DFT results

Task: estimate the r²SCAN result for MgCo6Ga5 [No. 71] (remark: metallic, and in good metals electrons carry most of the heat).
Answer: Pugh's ratio B/G 1.53, compressional wave velocity 5.73 km s⁻¹, transverse speed of sound 3.39 km s⁻¹, average sound velocity 3.75 km s⁻¹, TD 489 K and theoretical minimum κL 1.3 W/mK